compound; symmetry; method; states at the Fermi level [per eV per atom]
Ag2KSb2; C2/m; r2SCAN+rVV10; 0.29
CuPdHf4P2; Pm; r2SCAN; 0.51
Cr2LaBaO8; C2; r2SCAN+U; 0.52
RuCoCr; P21/m; r2SCAN; 0.80
Co4TaTi5; P4/mmm; r2SCAN; 0.68
Sr2MgCu4Sn3; P-4m2; r2SCAN; 0.42
Sc2HfIr5B2; P4/mbm; r2SCAN; 0.20
Sr5Au2In; I4/mcm; r2SCAN; 0.62